Simulation summary

Calculations on the cadmium lead fluoride CdPb$_3$F$_8$ (Pm$\bar{3}$m, #221) with PET-OMAD-S (machine-learned potential) yield a unit cell volume of 191.7 Å³ and a number of atoms in the cell of 12. With PBE, we obtain for In4AsPSb2 (Pm) a volume of the unit cell of 257.3 Å³, a number of formula units Z of 1 and a volume per atom of 32.16 Å³.